DFT (r2SCAN) run on SiO2 [C2/m, no. 12] finished: conventional cell volume (Z = 28) = 1544 Å³
DFT-PBEsol run on WC-type NbN [P-6m2] finished: conventional cell volume = 21.67 Å³, number of formula units Z = 1
r2SCAN+SOC run on NbMo5PtIr [Pmm2, no. 25] finished: conventional cell volume = 125.6 Å³, number of formula units Z = 1
DFT-PBEsol run on Ca3Pd2Au [P4/mmm, no. 123] finished: conventional cell volume = 128.9 Å³, number of atoms in the cell = 6
DFT (r2SCAN) run on LiAlSiS4 [I-4, no. 82] finished: conventional cell volume = 298.2 Å³, number of atoms in the cell = 14, volume per atom = 21.30 Å³
PET-OMAD-S (machine-learned potential) run on RuSn4 [Ccce, no. 68] finished: conventional cell volume (Z = 4) = 458.6 Å³
MACE-MPA-0 (machine-learned potential) run on La4PdSeSO [P-1, no. 2] finished: conventional cell volume (Z = 2) = 394.0 Å³
DFT-PBEsol run on AlAsO4 [I-4, no. 82] finished: conventional cell volume (12 atoms) = 198.4 Å³
DFT (r2SCAN) run on ZnPbSeTe [P3m1, no. 156] finished: conventional cell volume (Z = 3) = 401.2 Å³, volume per atom = 33.43 Å³
DFT (r2SCAN) run on Fe4Si [I4/m, no. 87] finished: conventional cell volume (10 atoms) = 116.1 Å³
WC run on MgSn3O4 [P21/m, no. 11] finished: conventional cell volume = 250.0 Å³, number of atoms in the cell = 16
DFT-PBEsol run on Ge4CuSSe4 [R3m, no. 160] finished: conventional cell volume (hexagonal axes) = 628.8 Å³, number of formula units Z = 3